formula	space group	case	functional	remark	result
Ag3AuZn	#12	-	DFT (r2SCAN)	-	interband part of Im ε(ω) at a photon energy of 3 eV 4.5; interband part of Im ε(ω) at a photon energy of 5 eV 3.9
Mn2Au (110) covered by TaSi2 (0001)	-	-	r2SCAN+rVV10	-	ideal work of separation 3.49 J/m2; closest atomic contact across the interface 2.46 Å; Φ(film) − Φ(substrate) -0.42 eV
amorphous Ge34As26Se31Te9	-	-	r2SCAN+rVV10	a learned potential made the glass	mass per unit volume 4.84 g/cm^3
Pd4Ag2Au3	#12	-	DFT (r2SCAN)	-	average imaginary part of the interband relative permittivity (800–2500 nm) 26
BaAgMgCl6	#5	-	r2SCAN+rVV10	-	net magnetization 0.00 Bohr magnetons per atom
Ta4MoS8	#194	-	DFT (r2SCAN)	-	DOS(EF) 0.13 per eV per atom
Y4ScAg5	#123	-	DFT (r2SCAN)	-	yttrium 4d density of states at the Fermi energy per eV per yttrium atom 0.77; scandium 3d density of states at the Fermi energy per eV per scandium atom 0.91; silver 4d density of states at the Fermi energy per eV per silver atom 0.056
RuAl2	Fddd	-	HSE06+SOC	-	conductivity-to-relaxation-time ratio (undoped, a direction, 300 K) 5e-05 ×10¹⁸ per Ω m s; conductivity-to-relaxation-time ratio (undoped, a direction, 600 K) 0.041 ×10¹⁸ per Ω m s; conductivity-to-relaxation-time ratio (undoped, a direction, 900 K) 0.49 ×10¹⁸ per Ω m s; undoped conductivity σ along lattice vector b divided by scattering time τ at 300 K 2.5e-05 ×10¹⁸ per Ω m s; undoped conductivity σ along lattice vector b divided by scattering time τ at 600 K 0.021 ×10¹⁸ per Ω m s; undoped conductivity σ along lattice vector b divided by scattering time τ at 900 K 0.26 ×10¹⁸ per Ω m s
defect chalcopyrite zinc aluminum telluride	-	Te-on-Zn antisite defect	r2SCAN+rVV10 with HSE06 band edges	-	charge-state transition level (2−/−) referenced to the VBM 1.55 eV; charge-state transition level (2−/−) under the CBM 0.90 eV
Zn8Se5Te3	#156	-	WC	-	calculated minimum vertical band gap 0.333 eV
TbNi10Si2	#129	-	DFT (r2SCAN)	-	width of the hyperbolic region 0.00 eV; average imaginary part of the interband relative permittivity (800–2500 nm) 49
PrMg2Cu9	#194	-	DFT (r2SCAN)	-	free-carrier plasma frequency 3.90 eV; vF,rms 4.53 ×10⁵ m/s; ρ·λ 16.0 ×10⁻¹⁶ Ω m²; lowest Drude plasma frequency 3.28 eV; ωp,max 4.91 eV; ρλ along the most favorable axis 10.5 ×10⁻¹⁶ Ω m²
C2H8N6O2	#33	-	r2SCAN+rVV10	-	formation enthalpy -0.31 eV/atom
MgSnN2	Pmc21	-	DFT (r2SCAN)	-	bulk modulus B 135 GPa
Cr2Si	#62	-	r2SCAN+rVV10	-	V/N 13.1 Å³ per atom
IrV on amorphous HfSiO4	-	-	DFT (r2SCAN)	a learned potential made the glass; this method failed a lab check: effective work function on HfO₂	effective work function (EWF) 4.507 eV
TaSb3S8	#166	calculated at 300 K	r2SCAN+rVV10	-	cubic anharmonicity of the forces at classical thermal amplitudes as a percentage of the harmonic term 18; percent of heat-carrying phonon scattering due to four-phonon processes 10; tunnelling contribution as a percentage of thermal conductivity 8
MgBe2Te3	#9	Pr-for-Mg substitution	r2SCAN+rVV10 with HSE06 band edges	further charges may be stable; 4f levels left out	charge-state transition level (0/+) referenced to the VBM 1.94 eV; charge-state transition level (0/+) under the CBM 0.82 eV
RhPdAs	#189	-	DFT (r2SCAN)	-	V/N 14.9 Å³ per atom
a-TeO2	-	H-for-O substitution	hybrid DFT (HSE06)	this method missed its lab check; a learned potential made the glass	spread (1σ) across sites of the vertical defect level above Ev for charge 0 to +1 0.16 eV; spread (1σ) across sites of the vertical defect level above Ev for charge 0 to -1 0.21 eV; spread (1σ) across sites of the vertical defect level above Ev for charge -1 to 0 0.54 eV
rhenium nitride tetrachloride (ReNCl4)	#79	-	r2SCAN+rVV10	-	VB1–VB2 splitting 0.00 eV
Cr3FeNiSiC	#216	(111) facet	DFT (r2SCAN)	-	surface formation energy 2.28 J/m2
BaCaGeS4	#11	conduction-band electrons	HSE06+SOC	-	Seebeck coefficient S at T = 900 K and doping concentration 1e+18 cm⁻³ -681 uV/K; Seebeck coefficient S at T = 900 K and doping concentration 1e+19 cm⁻³ -484 uV/K; Seebeck coefficient S at T = 900 K and doping concentration 1e+20 cm⁻³ -294 uV/K; Seebeck coefficient S at T = 900 K and doping concentration 1e+21 cm⁻³ -134 uV/K
Y2Cu(SO4)2(TeO3)2	#2	(001) facet, Y-terminated, with O beneath, from the bulk band edges	DFT (r2SCAN)	-	conduction band minimum below the vacuum level 4.94 eV